At the r2SCAN level, ScLi₂O₂F (space group Pmmn, orthorhombic) shows a main component V_zz of the EFG tensor at Sc of -0.82 ×10²¹ V/m², a η_Q(Sc) of 0.63, an absolute value of the nuclear quadrupole coupling constant of scandium of 4.39 MHz, a highest Sc NQR frequency of 0.901 MHz, a main component V_zz of the EFG tensor at F of 1.03 ×10²¹ V/m² and a η_Q(F) of 0.23. At the r2SCAN with HSE06 band edges level, substitutional magnesium on the gallium site (Mg_Ga) in SnGa₄S₇ (space group Pc, monoclinic) (2a (0.5, 0.07, 0.0), allowed μ_i giving the lowest defect ΔH_f) shows a charge-state +1 formation energy (E_F at the VB maximum) of 0.88 eV, a charge-state 0 formation energy (E_F at the VB maximum) of 1.22 eV and a charge-state -1 formation energy (E_F at the VB maximum) of 2.03 eV. According to r2SCAN + SOC, SnNaBrF₂ (space group P2₁/m, monoclinic) has a SOC-induced valence-band spin splitting of 0.00 meV, a valence-band spin-splitting constant of 0.00 eV Å, a conduction-band spin splitting of 0.00 meV and a conduction band spin splitting parameter α_c of 0.00 eV Å. According to r2SCAN+rVV10, C₁₆H₁₂O₁₁U (space group P1̄, triclinic) has a total magnetic moment per atom of 0.00 μB per atom. At the HSE06 level, LiYTi2O6 (space group R3) (remark: doubtful) shows a harmonic mean of the directional hole effective masses of 6.145 m_e. According to r2SCAN, the SnGaMn(1 1 0) surface (space group I4/mmm, tetragonal) (Mn-terminated, with GaSn beneath and, on the other side, GaSn-terminated, with Mn beneath) has an average surface energy of 1.03 J m-2 and a mean tensile surface stress averaged over in-plane directions of 0.3 N/m. According to r2SCAN, Co₂Fe (space group P4/mmm, tetragonal) has an ε″ (interband, 3 eV) of 20 and an ε″ (interband, 5 eV) of 4.5. At the r2SCAN+rVV10 with HSE06 band edges level, substitutional lithium on the germanium site (Li_Ge) in orthorhombic GeSe (Δμ at the growth limit of lowest defect ΔH_f) shows a defect formation enthalpy with the Fermi energy at midgap of 0.27 eV.